When CuAl2-type AgIn₂ is calculated with GGA-PBE, the cell volume V is 280.1 Å³, the number of formula units Z is 4 and the volume per atom is 23.34 Å³. We ran PET-OMat-S (machine-learned potential) on Co2PdNi3 (C2/m) and found that its cell volume V is 139.5 Å³ and its number of atoms in the cell is 12.